Calculated properties

| crystal | symmetry | theory | total spin moment [μB per formula unit] |
|---|---|---|---|
| LaCr₇O₁₂ | No. 204 | r2SCAN meta-GGA | 21.0 |
| CaAu₂Si₂ | No. 139 | r2SCAN meta-GGA | 0.00 |
| PbIBr | No. 187 | rev-vdW-DF2 | 0.00 |
| SrCa₂InO | No. 123 | r²SCAN+rVV10 | 0.00 |